| crystal | symmetry | method | screening wave vector [Å⁻¹] |
|---|---|---|---|
| In4SeS3 | Cc | a fit to the RPA's screening (on r2SCAN's bands) | 1.21 |
| NaBiS2 | R-3m | a fit to the RPA's screening (on r2SCAN's bands) | 1.19 |
| CsGe$_2$Br$_5$ | P1 | a fit to the RPA's screening (on r2SCAN's bands) | 1.12 |
| beryllium silicon nitride | P$\bar{4}$m2 | a fit to the RPA's screening (on r2SCAN's bands) | 1.49 |
| Al$_2$GeS | I$\bar{4}$2d | a fit to the RPA's screening (on r2SCAN's bands) | 1.18 |
| InScSe$_3$ | R3m | a fit to the RPA's screening (on r2SCAN's bands) | 1.24 |